Simulation summary

According to r²SCAN, Lu₂S₂Te in Immm has a conventional cell volume (10 atoms) of 281.6 Å³ and a volume per atom of 28.16 Å³. According to GGA-PBE, hexagonal close-packed elemental tantalum has a conventional cell volume (2 atoms) of 37.25 Å³ and a volume per atom of 18.62 Å³. According to r²SCAN, Ca₃La₂GeSb₃ in P6₃/mcm has a conventional cell volume of 572.2 Å³ and a number of atoms in the cell of 18. At the r²SCAN level, La3YLu2Se3S3 in Cm shows a conventional cell volume of 577.0 Å³ and a number of atoms in the cell of 24. According to r²SCAN, K₄HgAs₂ in R3̄m has a conventional cell volume (hexagonal axes) of 799.5 Å³, a number of formula units Z of 3 and a volume per atom of 38.07 Å³. According to r²SCAN, Li₂EuSi in Pmmn has a conventional cell volume (8 atoms) of 173.9 Å³. At the r²SCAN level, Ba₃Cu₂Sc₂O₅Se₂ in I4/mmm shows a conventional cell volume of 485.5 Å³, a number of atoms in the cell of 28 and a volume per atom of 17.34 Å³. At the GGA-PBEsol level, Ta2AsP in P-6m2 shows a conventional cell volume of 64.88 Å³, a number of atoms in the cell of 4 and a volume per atom of 16.22 Å³. At the GGA-PBE level, monoclinic Cu2SiS3 in Cc shows a conventional cell volume of 429.1 Å³, a number of atoms in the cell of 24 and a volume per atom of 17.88 Å³. According to HSE06+D3, diamond (carbon) has a conventional cell volume (8 atoms) of 44.08 Å³. At the optB88-vdW level, HfAsBi in P4/nmm shows a conventional cell volume of 149.7 Å³ and a number of formula units Z of 2. At the r²SCAN level, GaPb₄ in I4/m shows a conventional cell volume of 289.8 Å³, a number of formula units Z of 2 and a volume per atom of 28.98 Å³. At the vdW-DF3-opt2 level, Ge3S3Se2Te in P3m1 shows a conventional cell volume (Z = 1) of 196.4 Å³. According to vdW-DF3-opt2, MgIn₂Se₄ (magnesium indium selenide) in I4̄ has a conventional cell volume of 396.2 Å³ and a number of atoms in the cell of 14. At the r²SCAN level, SrSmIr in Cmcm shows a conventional cell volume (Z = 4) of 380.8 Å³ and a volume per atom of 31.73 Å³. According to GGA-PBEsol, α-moly disilicide in I4/mmm has a conventional cell volume (Z = 2) of 79.71 Å³. At the PBE+D3 level, SiO₂ (silicon(IV) oxide) in Ima2 shows a conventional cell volume of 431.4 Å³, a number of formula units Z of 8 and a volume per atom of 17.98 Å³. According to PET-OMat-S (machine-learned potential), TaVNi₆ in Cmmm has a conventional cell volume (16 atoms) of 188.1 Å³. At the r²SCAN level, NiCu2 in Fm-3m shows a conventional cell volume of 159.4 Å³ and a number of formula units Z of 4. At the r²SCAN+rVV10 level, Ca₄GeBr₅ in C2/m shows a conventional cell volume (Z = 2) of 619.8 Å³. At the SevenNet-0 (machine-learned potential) level, ScInGa₂O₆ in R3 shows a conventional cell volume (hexagonal axes) of 338.2 Å³ and a number of formula units Z of 3. At the r²SCAN level, GdY₂Sc₃O₆(O₂)₃ in Cm shows a conventional cell volume of 425.5 Å³, a number of atoms in the cell of 36 and a volume per atom of 11.82 Å³. According to PET-MAD-S 1.6 (machine-learned potential), Ba₂HfSTe₂Se in Immm has a conventional cell volume of 455.1 Å³ and a number of formula units Z of 2. At the r²SCAN level, ScTiSi₂ in P2₁/m shows a conventional cell volume (Z = 2) of 130.6 Å³.